1. Mo3Se2Te4 in P-6m2: HSE12 theoretical direct gap Eg,dir 0.765 eV
2. orthorhombic Pb2BaF6 in Immm, orthorhombic, at p = 5 GPa: r2SCAN0 theoretical direct gap Eg,dir 7.259 eV
3. monoclinic ordered Mg2Sn0.25Si0.75O4 in Pm, monoclinic: PBEsol theoretical direct gap Eg,dir 3.451 eV
4. trigonal GaAl2Sc3N6 in P3m1, trigonal: r²SCAN theoretical direct gap Eg,dir 3.249 eV